Calculated properties

SevenNet-l3i5 (machine-learned potential) gives In4P3As in P-4m2 a volume of the conventional unit cell of 217.4 Å³ and a number of formula units Z of 1.
GGA-PBEsol gives In2Sn in Fm-3m a unit cell volume of 351.7 Å³, a number of atoms in the cell of 12 and a volume per atom of 29.30 Å³.
r2SCAN+rVV10 predicts that C7H5ONS in #4 has a volume of the unit cell (30 atoms) of 316.5 Å³ and a volume per atom of 10.55 Å³.
GFN1-xTB (tight binding) predicts that Al2In3BP6 in #156 has a volume of the unit cell of 269.6 Å³, a number of atoms in the cell of 12 and a volume per atom of 22.47 Å³.
r2SCAN+SOC gives the yttrium platinum arsenide YPt3As in #107 a unit cell volume (Z = 2) of 182.2 Å³.
CHGNet 0.3.0 (machine-learned potential) predicts that the magnesium cadmium manganese oxide MgCd3Mn4O8 in #156 (remark: not the ground state) has a volume of the conventional unit cell of 240.0 Å³ and a number of formula units Z of 1.
GGA-PBEsol predicts that Ag5Al4 in P-1 has a unit-cell volume of 145.3 Å³ and a number of formula units Z of 1.
SevenNet-0 (machine-learned potential) predicts that Pt3Ni2Au intermetallic in #123 has a unit-cell volume (6 atoms) of 87.91 Å³ and a volume per atom of 14.65 Å³.
PET-OMat-S (machine-learned potential) predicts that Pb3SeTe2 in #71 has a unit-cell volume of 403.1 Å³ and a number of formula units Z of 2.
optB86b-vdW predicts that Zr4ON3 in #221 has a conventional cell volume of 95.60 Å³ and a number of atoms in the cell of 8.
MS-B86bl predicts that the niobium tungsten aluminum boride Nb3WAl2B2 in #156 has a unit-cell volume (Z = 1) of 118.7 Å³ and a volume per atom of 14.83 Å³.
BEEF-vdW gives Sn2Ca6NF in #225 a unit cell volume of 971.0 Å³ and a number of formula units Z of 4.
MACE-MPA-0+D3(BJ) (machine-learned potential) gives ordered BiSbS1.5Te0.25Se1.25 in #6 a volume of the unit cell of 530.1 Å³ and a number of atoms in the cell of 20.
r2SCAN+U predicts that Fe3O4F in #9 has a unit cell volume (32 atoms) of 342.7 Å³ and a volume per atom of 10.71 Å³.
r2SCAN+rVV10 gives the yttrium bismuth arsenide Y3Bi2As in #139 a volume of the conventional unit cell (Z = 2) of 346.9 Å³.
PBE+D3(BJ) gives TiHf3S4Se4 in #156 a unit cell volume of 265.7 Å³ and a number of formula units Z of 1.
GGA-PBE predicts that CoAuIn2 intermetallic in #65 has a cell volume of 494.0 Å³ and a number of atoms in the cell of 24.
PET-OMat-S (machine-learned potential) gives InGa4Bi in P6/mmm (remark: doubtful: it relaxed to a cell whose proportions differ from the given one's by over 8%) a cell volume V (6 atoms) of 140.4 Å³.
GGA-PBEsol predicts that the lanthanum chromium carbide La2Cr2C3 in #12 has a conventional cell volume of 199.9 Å³, a number of formula units Z of 2 and a volume per atom of 14.28 Å³.
PET-MAD-S 1.6+D3(BJ) (machine-learned potential) predicts that Cd3CaSe2Te2 in #156 has a cell volume (Z = 1) of 265.6 Å³.
GGA-PBEsol gives Ruddlesden-Popper ZrBa2O4 in #139 a unit cell volume of 231.9 Å³ and a number of formula units Z of 2.
r²SCAN gives the calcium germanide CaGe2 in #164 a volume of the unit cell of 283.9 Å³, a number of formula units Z of 4 and a volume per atom of 23.66 Å³.
PET-MAD-S 1.6+D3(BJ) (machine-learned potential) gives Cd3STe2 in #119 a volume of the conventional unit cell of 373.3 Å³, a number of atoms in the cell of 12 and a volume per atom of 31.11 Å³.
r2SCAN+rVV10 gives BeAl2TeSe3 in P1 a unit-cell volume of 166.3 Å³ and a number of atoms in the cell of 7.
r²SCAN predicts that ReSi3P3 in Pm has a volume of the conventional unit cell of 266.6 Å³, a number of atoms in the cell of 14 and a volume per atom of 19.04 Å³.
r²SCAN gives InGaSb2 in C222 a volume of the unit cell (8 atoms) of 204.6 Å³ and a volume per atom of 25.57 Å³.
rVV10 predicts that Sn3S2Se4 in P-3m1 has a unit cell volume (Z = 1) of 232.6 Å³.
r²SCAN gives LaYMg2 intermetallic in #225 a cell volume V (16 atoms) of 473.1 Å³.
PET-OMAD-S (machine-learned potential) predicts that Ti6NiAl intermetallic in #200 has a unit cell volume of 121.7 Å³ and a number of formula units Z of 1.
r2SCAN+rVV10 gives AuBO3 in #11 a volume of the unit cell (10 atoms) of 117.6 Å³ and a volume per atom of 11.76 Å³.
r2SCAN+D3(BJ) gives SnSiS2Se2 in #12 a unit cell volume of 271.9 Å³ and a number of formula units Z of 2.
r2SCAN+rVV10 gives the lithium silver niobium oxide LiAgNb2O6 in #148 a cell volume V (hexagonal axes, 60 atoms) of 730.2 Å³.